First-principles data

SrCaZnBi$_2$ in Cmc2$_1$, No. 36
functional: GGA-PBEsol
unit cell volume (Z = 4): 604.6 Å³

AlB$_3$N$_4$ in P$\bar{6}$m2, No. 187
functional: DFT-LDA
unit cell volume (8 atoms): 79.73 Å³

La$_2$YAlO$_6$ in C2/m, No. 12
functional: DFT-LDA
conventional cell volume: 251.0 Å³
number of formula units Z: 2

GaAl$_2$AsSb$_2$ in Imm2, No. 44
functional: GGA-PBEsol
unit cell volume (12 atoms): 323.1 Å³

Al$_2$SnSi$_2$ in Amm2, No. 38
functional: r²SCAN
unit cell volume: 3190 Å³
number of atoms in the cell: 160

Ni3Sb4O6F6 in I-43m
functional: r2SCAN+U
volume of the unit cell: 532.0 Å³
number of formula units Z: 2
volume per atom: 14.00 Å³

GaAlP$_2$ in R3m, No. 160
functional: GFN1-xTB (tight binding)
unit cell volume (hexagonal axes): 262.9 Å³
number of atoms in the cell: 12

face-centered cubic Ir
functional: GGA-PBE
volume of the unit cell (4 atoms): 57.97 Å³

diamond-cubic Ge in Fd-3m
functional: r²SCAN
volume of the conventional unit cell (8 atoms): 182.7 Å³
volume per atom: 22.83 Å³

Zr$_3$VCN$_3$ in Amm2, No. 38
functional: SCAN
remark: doubtful
unit cell volume (16 atoms): 185.7 Å³

Ag$_3$GaI$_6$ in C2, No. 5
functional: r²SCAN
conventional cell volume (20 atoms): 768.2 Å³

Sc$_2$MgCdAl$_2$O$_8$ in Pm, No. 6
functional: GGA-PBEsol
unit cell volume: 158.2 Å³
number of formula units Z: 1

ZrTaRu2 in Fm-3m
functional: optB88-vdW
volume of the conventional unit cell: 267.3 Å³
number of atoms in the cell: 16
volume per atom: 16.71 Å³

α-CaAlF$_5$
functional: HSEsol
conventional cell volume (Z = 4): 360.1 Å³

MoNi2Cu in Pmmm
functional: r²SCAN
conventional cell volume: 143.0 Å³
number of formula units Z: 3

Pb4SSe2Te in P4/mmm
functional: r²SCAN
unit cell volume: 241.9 Å³
number of formula units Z: 1
volume per atom: 30.24 Å³

NbW3Co2Ni2Ge4 in Pm
functional: r²SCAN
conventional cell volume (12 atoms): 161.8 Å³

YNbO$_4$ in P2/c, No. 13
functional: GGA-PBE
volume of the unit cell: 149.8 Å³
number of atoms in the cell: 12

Ba$_2$GdMoO$_6$ in C2/m, No. 12
functional: r2SCAN+U
conventional cell volume (20 atoms): 303.2 Å³
volume per atom: 15.16 Å³

Pd$_3$Pt$_3$Ag$_2$ in C2/m, No. 12
functional: BEEF-vdW
cell volume (Z = 2): 261.0 Å³

Pd$_{12}$Zr$_2$GeSi$_3$ in P$\bar{6}$, No. 174
functional: r²SCAN
volume of the conventional unit cell: 272.2 Å³
number of formula units Z: 1

Cu$_2$InGaO$_4$ in P$\bar{3}$m1, No. 164
functional: GGA-PBE
unit-cell volume: 102.9 Å³
number of formula units Z: 1
volume per atom: 12.86 Å³

BaCuNiSb2 in I-4m2
functional: MACE-MPA-0 (machine-learned potential)
volume of the conventional unit cell: 238.3 Å³
number of formula units Z: 2

Na$_3$CoNi$_4$O$_8$ in C2/m, No. 12
functional: PBE+U
volume of the conventional unit cell: 315.5 Å³
number of formula units Z: 2